Mg2RuSn (F-43m) was studied in r²SCAN, where its cell volume per atom equals 17.4 Å^3/atom.
Within r2SCAN+rVV10 with HSE06 band edges, V (110) on top of Ta2O5 (100) is found to have a Schottky barrier Φ_n of 0.35 eV.